First-principles data

Compound, Symmetry, Method, Result
InAg6SrBa, "P3m1, #156", PBEsol, conventional cell volume 207.5 Å³; number of formula units Z 1
Fe2As, P4/nmm, rev-vdW-DF2, conventional cell volume 75.24 Å³; number of formula units Z 2
CrAgS2, "R3m, #160", PBE+U, conventional cell volume (hexagonal axes) 228.6 Å³; number of atoms in the cell 12; volume per atom 19.05 Å³
K4I3F, "Pm-3m, #221", PBE+D3(BJ), conventional cell volume (8 atoms) 314.2 Å³
MoBO3, "P63/m, #176", HSE06, conventional cell volume (Z = 2) 116.4 Å³; volume per atom 11.64 Å³
Al2Ga3Sb5, "C2, #5", r²SCAN, conventional cell volume 582.0 Å³; number of formula units Z 2
PdCa2Si, "P21/m, #11", r²SCAN, conventional cell volume (Z = 2) 197.4 Å³
MoTiSSe3, "P3m1, #156", PBE+D3(BJ), conventional cell volume (Z = 2) 236.0 Å³
Ga3Co2Ba, "Cmcm, #63", r²SCAN, conventional cell volume 431.0 Å³; number of atoms in the cell 24
Ga2CO, P3m1, PBE, conventional cell volume (Z = 1) 51.19 Å³
Zn3AuSr4, "Pmm2, #25", PET-MAD-S 1.6 (machine-learned potential), conventional cell volume 244.8 Å³; number of formula units Z 1; volume per atom 30.60 Å³
AuPdSb2, "P-3m1, #164", LDA+SOC, conventional cell volume 84.37 Å³; number of atoms in the cell 4
Hg3PbSe2Te2, "Cm, #8", r²SCAN, conventional cell volume (16 atoms) 525.6 Å³; volume per atom 32.85 Å³
MnSe, "R-3m, #166", r²SCAN, "conventional cell volume (hexagonal axes, Z = 3) 119.5 Å³"
AlMg2Ca3, "P4/mmm, #123", LDA, conventional cell volume 161.8 Å³; number of formula units Z 1
AlRu2Si, "Fm-3m, #225", SevenNet-l3i5 (machine-learned potential), conventional cell volume 207.7 Å³; number of atoms in the cell 16; volume per atom 12.98 Å³
Si3O4Br2Cl2, I41, r²SCAN, conventional cell volume (Z = 4) 1288 Å³; volume per atom 29.27 Å³
AlGaCu, "P4/nmm, #129", r²SCAN, conventional cell volume 94.27 Å³; number of formula units Z 2; volume per atom 15.71 Å³
Al4N3P, P-6m2, PBE+D3(BJ), conventional cell volume (Z = 1) 137.8 Å³
Fe3MnLa4Si4, "P-4m2, #115", PET-OMat-S (machine-learned potential), conventional cell volume 245.8 Å³; number of atoms in the cell 12; volume per atom 20.48 Å³
Hg2AuTe2F, P-1, r²SCAN+D4, conventional cell volume (12 atoms) 310.2 Å³
SnInAg, "Ima2, #46", PET-OMat-S (machine-learned potential), conventional cell volume (Z = 4) 285.2 Å³
Ga2Rh4CrAl, "P4/mmm, #123", HSE06, conventional cell volume (8 atoms) 107.9 Å³
BiLaSe, "I4/mmm, #139", r²SCAN+rVV10, conventional cell volume (Z = 4) 352.3 Å³